DFT results

Within r2SCAN + spin-orbit coupling, AlAu4Mn2Mg [P4/mmm, tetragonal] is found to have an orbital moments (spins along c, Au) of 0.012 μB and an orbital moments (spins along a, Au) of 0.013 μB.

Ir6Ni5Fe [Immm, orthorhombic] was studied in r2SCAN + spin-orbit coupling, where its orbital moments (spins along c, Fe) equals 0.093 μB and its orbital moments (spins along a, Fe) equals 0.091 μB.

PtFeSrO6 [P312, trigonal] was studied in r2SCAN + spin-orbit coupling, where its orbital moments (spins along [−0.06 0 1], Fe) equals 0.015 μB, its orbital moments (spins along [−0.06 0 1], Pt) equals 0.064 μB, its orbital moments (spins along [−0.06 0 1], O) equals 0.007 μB, its orbital moments (spins along [1 0 0.05], Fe) equals 0.008 μB, its orbital moments (spins along [1 0 0.05], Pt) equals 0.068 μB and its orbital moments (spins along [1 0 0.05], O) equals 0.011 μB.

CoZrSc3 [C2/m, monoclinic] was studied in r2SCAN + spin-orbit coupling, where its orbital moments (spins along b, Co) equals 0.044 μB.

Within r2SCAN + spin-orbit coupling, Zr2FeAu [P4/mmm] is found to have an orbital moments (spins along c, Fe) of 0.045 μB and an orbital moments (spins along a, Fe) of 0.048 μB.

CoFeCrGe [Imm2, orthorhombic] was studied in r2SCAN + spin-orbit coupling, where its orbital moments (spins along a, Co) equals 0.041 μB and its orbital moments (spins along c, Co) equals 0.046 μB.

Within r2SCAN + spin-orbit coupling, AuCo2Ti3 [P4/mmm, tetragonal] is found to have an orbital moments (spins along c, Co) of 0.042 μB, an orbital moments (spins along c, Au) of 0.007 μB and an orbital moments (spins along a, Co) of 0.041 μB.

Nb8Fe2PdSb4 [I-42m] was studied in r2SCAN + spin-orbit coupling, where its orbital moments (spins along c, Fe) equals 0.066 μB and its orbital moments (spins along a, Fe) equals 0.048 μB.

Within r2SCAN + spin-orbit coupling, Cr2Y2C3 [C2/m, monoclinic] is found to have an orbital moments (spins along [1 0 −0.95], Cr) of -0.014 μB and an orbital moments (spins along b, Cr) of -0.011 μB.

Sn2RhCoLa [P4/nmm, tetragonal] was studied in r2SCAN + spin-orbit coupling, where its orbital moments (spins along c, Co) equals 0.088 μB.

Rh4NiMn5 [P4/mmm, tetragonal] was studied in r2SCAN + spin-orbit coupling, where its orbital moments (spins along c, Ni) equals 0.049 μB and its orbital moments (spins along a, Ni) equals 0.045 μB.

PdFeHf2 [P4/mmm, tetragonal] was studied in r2SCAN + spin-orbit coupling, where its orbital moments (spins along c, Fe) equals 0.041 μB and its orbital moments (spins along a, Fe) equals 0.032 μB.